{"formula": "Rh(111) deposited on NbN(110)", "xc": "r2SCAN+rVV10", "interlayer distance at the interface [Å]": 2.09}
{"formula": "TaN(100)/1L-GeS", "xc": "r2SCAN+rVV10", "remark": "the sheet didn't stay whole", "equilibrium interlayer distance deq [Å]": 2.65, "contact work function [eV]": 3.14, "sheet-induced vacuum level shift [eV]": 0.810}
{"formula": "Ta(110) deposited on Co-terminated CoSi(111)", "xc": "r2SCAN+rVV10", "interlayer distance at the interface [Å]": 1.68}
{"formula": "Pt(001) deposited on WO2(111)", "xc": "r2SCAN+rVV10", "interlayer distance at the interface [Å]": 1.92}
{"formula": "CuZn(110) deposited on HfC(110)", "xc": "r2SCAN+rVV10", "interlayer distance at the interface [Å]": 2.04}
{"formula": "Os(0001) on MgO(110) (rock salt structure)", "xc": "r2SCAN+rVV10", "interlayer distance at the interface [Å]": 2.17}
{"formula": "CoAl(110) deposited on HfC(110)", "xc": "r2SCAN+rVV10", "interlayer distance at the interface [Å]": 1.97}
{"formula": "Ni(001) deposited on SrHfO3(001)", "xc": "r2SCAN+rVV10", "interlayer distance at the interface [Å]": 1.47}
{"formula": "La(111) deposited on AlF3(11−20)", "xc": "r2SCAN+rVV10", "interlayer distance at the interface [Å]": 1.56}
{"formula": "Sn(100) on Sc2Si2O7(110) (thortveitite structure)", "xc": "r2SCAN+rVV10", "interlayer distance at the interface [Å]": 2.69}
{"formula": "Ni(111) deposited on ZnGa2O4(001)", "xc": "r2SCAN+rVV10", "interlayer distance at the interface [Å]": 1.68}
{"formula": "Ir(001) on In2O3(0001) (corundum structure)", "xc": "r2SCAN+rVV10", "interlayer distance at the interface [Å]": 1.96}
{"formula": "Rh(001) deposited on polar orthorhombic hafnia-type ZrO2(110)", "xc": "r2SCAN+rVV10", "interlayer distance at the interface [Å]": 1.76}
{"formula": "Rh(001) deposited on MgO(110)", "xc": "r2SCAN+rVV10", "interlayer distance at the interface [Å]": 2.12}
{"formula": "W(110) deposited on ZnWO4(010)", "xc": "r2SCAN+rVV10", "interlayer distance at the interface [Å]": 1.65}
{"formula": "Pd(111) deposited on BeAl2O4(100)", "xc": "r2SCAN+rVV10", "interlayer distance at the interface [Å]": 1.97}
{"formula": "Mo(110) deposited on MgAl2O4(001)", "xc": "r2SCAN+rVV10", "interlayer distance at the interface [Å]": 2.32}
{"formula": "Pd(111) deposited on TiO2-terminated SrTiO3(001)", "xc": "r2SCAN+rVV10", "interlayer distance at the interface [Å]": 2.25}
{"formula": "Pt(001) deposited on Y2SiO5(001)", "xc": "r2SCAN+rVV10", "interlayer distance at the interface [Å]": 2.11}
{"formula": "Bi(0001) deposited on TiO2-terminated SrTiO3(001)", "xc": "r2SCAN+rVV10", "interlayer distance at the interface [Å]": 3.03}
{"formula": "Sb(0001) deposited on MgO(001)", "xc": "r2SCAN+rVV10", "interlayer distance at the interface [Å]": 3.34}
{"formula": "Co(0001) deposited on BeO(10−10)", "xc": "r2SCAN+rVV10", "interlayer distance at the interface [Å]": 2.26}
{"formula": "Co(0001) deposited on Mg-terminated KMgF3(001)", "xc": "r2SCAN+rVV10", "interlayer distance at the interface [Å]": 2.47}
{"formula": "Cu(001) deposited on rutile-type TiO2(100)", "xc": "r2SCAN+rVV10", "interlayer distance at the interface [Å]": 1.80}